Computed values

SnZnCuTi (space group Pmmm, #47)
functional: r²SCAN
Ti 3d electron count per atom (filled states): 3.2
EF-referenced center of mass of the occupied Ti 3d partial DOS: -1.64 eV
Cu 3d electron count per atom (filled states): 9.7
EF-referenced center of mass of the occupied Cu 3d partial DOS: -3.15 eV
Zn 3d electron count per atom (filled states): 9.9
EF-referenced center of mass of the occupied Zn 3d partial DOS: -7.58 eV

Os4TaTi5 (space group P4/mmm, #123)
functional: r²SCAN
Ti 3d electron count per atom (filled states): 2.8
EF-referenced center of mass of the occupied Ti 3d partial DOS: -2.49 eV
Ta 5d electron count per atom (filled states): 4.2
EF-referenced center of mass of the occupied Ta 5d partial DOS: -1.73 eV
Os 5d electron count per atom (filled states): 7.0
EF-referenced center of mass of the occupied Os 5d partial DOS: -3.03 eV

ScB2 on ZnS(110)
functional: r²SCAN
interfacial energy per unit area (γ_int): 0.55 J m-2

RhW (space group Pmma, #51)
functional: r²SCAN
mass density: 16.30 g/cm³
decomposition energy (negative if stable): 56 meV atom⁻¹
atomisation energy per atom: 6.84 eV atom⁻¹
Fermi-level density of states: 0.69 per eV per atom

CoRaO3 (space group P6_3/mmc, #194)
functional: r2SCAN+U
remark: One compound that might be among its lowest competing phases, Ra8Co7O21 (structure by analogy, space group Fdd2, with 72 atoms in its primitive cell), went uncalculated, so the energy above the hull may be too low
distance to the convex hull: 0.0 meV atom⁻¹

BiCa2Ba2SbO (space group I4mm, #107), n-type carriers
functional: r2SCAN+SOC
remark: The undoped crystal's own electrons and holes change the coefficient by 10 μV/K or more up to 10¹⁸ per cm³ at 600 K and up to 10¹⁹ at 900 K, and the second set's often at heavier doping and lower temperature too. Those values hang on the gap, and on giving electrons and holes the same relaxation time. r2SCAN usually makes a gap too narrow. HSE06 gives these bands a gap of 0.39 eV
Seebeck coefficient at 300 K and a carrier concentration of 1e+18 cm⁻³: -297 uV/K
Seebeck coefficient at 300 K and a carrier concentration of 1e+19 cm⁻³: -129 uV/K
Seebeck coefficient at 300 K and a carrier concentration of 1e+20 cm⁻³: -42 uV/K

Ir5V (space group Cmmm, #65)
functional: r²SCAN
B0: 355 GPa

YPmNa2F8 (space group I-4m2, #119)
functional: r²SCAN
shortest Y–F distance: 2.28 Å
shortest Pm–F distance: 2.35 Å
shortest Na–F distance: 2.41 Å